Computed values

[r2SCAN meta-GGA] strontium rhodium tin antimonide (SrRh6Sn3Sb) [P-6m2, #187]: ΔEf = -0.56 eV/atom
[r2SCAN meta-GGA] Sb1 Sc2 Se1 [Pnma, #62]: average volume per atom = 23.4 Å3/atom
[r²SCAN+rVV10 shifted to the HSE06 gap] potassium lanthanum yttrium sulfide (K3La2YS6) [C2/m, #12]: refractive index extrapolated to infinite wavelength = 2.14, ε∞ = 4.57, RI at 589 nm = 2.24, birefringence in the long-wavelength limit = 0.110, birefringence at 589 nm = 0.135, V-number = 15
[r²SCAN+rVV10] MgCdSnCl6 [P-31c]: Mg-site Vzz = 0.012 ×10²¹ V/m², Mg quadrupolar asymmetry parameter ηQ = 0.00, Mg quadrupolar coupling magnitude = 0.057 MHz, highest zero-field quadrupole resonance frequency of the Mg nuclei = 0.017 MHz, Cd-site Vzz = 1.23 ×10²¹ V/m², Cd quadrupolar asymmetry parameter ηQ = 0.00
[r2SCAN meta-GGA] intermetallic HfZrMoPd [F-43m, #216]: density of states at the Fermi level with spin-orbit coupling = 0.42 per eV per atom
[r2SCAN meta-GGA] intermetallic Ba4SrGaAl5 [P-6m2, #187]: worst-axis ρ0λ = 69.7 ×10⁻¹⁶ Ω m²
[r2SCAN meta-GGA] intermetallic Fe2Pd3Au [P4/mmm, #123]: B0 = 172 GPa
[r2SCAN meta-GGA] AcCo2Si2 [I4/mmm]: shear modulus G = 60 GPa, Young's modulus E = 148 GPa
[HSE06 hybrid DFT] LiGaH4 [Cmcm]: calculated band gap = 5.68 eV
[HSE06 + spin-orbit coupling] Al0.9375Ga0.0625P/In0.25Ga0.75As on GaAs(110): conduction band discontinuity ΔEc (positive if higher in the second layer) = -0.048 eV, valence band discontinuity ΔEv (positive if higher in the first layer) = -1.010 eV, calculated energy gap of the first layer = 2.034 eV, calculated energy gap of the second layer = 0.976 eV
[r2SCAN meta-GGA] Ba1 F1 Si1 [R-3m, #166]: C11 = 99.1 GPa, C12 = 40.0 GPa, C13 = 31.5 GPa, C33 = 100 GPa, C44 = 36.9 GPa, C14 = 9.9 GPa
[r2SCAN meta-GGA] RhCu7 [Fm-3m]: Rh 4d projected DOS at the Fermi level (states/eV per Rh atom) = 0.81, Cu 3d projected DOS at the Fermi level (states/eV per Cu atom) = 0.18